VAl [Fd-3m] by DFT (r2SCAN) => maximum local magnetic moment 1.45 Bohr magnetons, μ0M 0.00 T, absolute DOS spin polarization at EF 0.00 %, energy change from FM to the most stable non-FM ordering -46 meV per magnetic atom
Zr4Fe2N [Fd-3m] by DFT (r2SCAN) => maximum local magnetic moment 2.45 Bohr magnetons, μ0M 0.00 T, absolute DOS spin polarization at EF 0.00 %, energy change from FM to the most stable non-FM ordering -38 meV per magnetic atom